r2SCAN run on Ru2O5 in C2/c finished: magnetic moment per formula unit = 0.00 μB
rev-vdW-DF2 run on Sb2AsI9Br6Cl18 in P-1 finished: net moment per formula unit = 0.00 μB
HSE06 run on Zn4MgO5 in P3m1 finished: total spin moment per formula unit = 0.00 μB
PBEsol run on VTiW2O8 in Cmmm (remark: not the ground state) finished: magnetic moment = 2.12 μB per formula unit
r2SCAN run on CoTh3Si2 in Pnma finished: total spin moment = 1.07 μB/formula unit
r2SCAN+D3 run on FeCaSi2O6 hedenbergite (remark: in its own antiferromagnetic order) finished: total spin moment per formula unit = 0.00 μB
r2SCAN run on AlRhRuTi in F-43m finished: total magnetic moment = 0.00 μB/formula unit
r2SCAN+rVV10 run on LiSr2AgSb2 in P-6m2 finished: magnetic moment per formula unit = 0.00 μB
r2SCAN+D4 run on C3N2S6 in P1 finished: total magnetic moment = 0.00 μB per formula unit
r2SCAN+rVV10 run on AgSb7Te16F48 in P1 finished: net moment = 0.00 μB per formula unit
r2SCAN+rVV10 run on K3Tl2US6 in P-1 finished: net moment = 0.00 μB per formula unit
r2SCAN run on In5Rb2As in P4/nmm finished: net magnetic moment = 0.00 μB per formula unit